{"formula": "orthorhombic SrScCrO4", "sg": "Pnma", "xc": "PBE+U", "unit cell volume (28 atoms) [Å³]": 469.0}
{"formula": "beta-SrBr2", "sg": "Fm-3m", "xc": "PET-MAD-S 1.6 (machine-learned potential)", "unit cell volume [Å³]": 404.4, "number of formula units Z": 4}
{"formula": "tetragonal Li2ZnGeO4 (lithium zinc germanate)", "sg": "I-4", "xc": "HSE06 hybrid DFT", "unit cell volume [Å³]": 173.8, "number of atoms in the cell": 16}
{"formula": "HfNbC2", "sg": "P4/mmm", "xc": "DFT (PBE)", "unit cell volume (4 atoms) [Å³]": 47.47}